Simulation summary

According to r2SCAN+rVV10, La3AlTe6 [Cmc2_1] has a computed E_gap of 1.48 eV.

According to HSE12, W2CrSe4Te2 [P3m1] (remark: not the ground state; doubtful) has a computed E_gap of 1.38 eV.

At the PBE0-1/3 level, MgZn7Te8 [I-42m] shows a computed E_gap of 3.38 eV.

According to r²SCAN, Sr5Sn2Ge [P4/mbm] has a computed E_gap of 0.00 eV.